Simulation summary

KFeCl<sub>3</sub> (Pnma); GGA-PBEsol; volume of the conventional unit cell (20 atoms): 445.9 Å³
GaAsO<sub>4</sub> (C222<sub>1</sub>); r²SCAN; volume of the conventional unit cell: 355.7 Å³; number of formula units Z: 4; volume per atom: 14.82 Å³
AgCu<sub>2</sub>VSe<sub>4</sub> (P-42m); r²SCAN; volume of the conventional unit cell: 191.8 Å³; number of atoms in the cell: 8
CsLiOsO<sub>4</sub> (I-4); vdW-DF3-opt1; volume of the conventional unit cell (14 atoms): 286.1 Å³
La<sub>2</sub>Ru<sub>4</sub>ZnSn<sub>3</sub> (P-4m2); r2SCAN+SOC; volume of the conventional unit cell: 213.1 Å³; number of atoms in the cell: 10
tetragonal perovskite PbTiO<sub>3</sub>; GGA-PBEsol; volume of the conventional unit cell (5 atoms): 62.92 Å³
sulvanite Cu<sub>3</sub>NbS<sub>4</sub>; PET-MAD-S 1.6 (machine-learned potential); volume of the conventional unit cell (8 atoms): 166.3 Å³
SrZnAl<sub>2</sub>S<sub>5</sub> (P2<sub>1</sub>); r²SCAN; volume of the conventional unit cell (Z = 8): 1636 Å³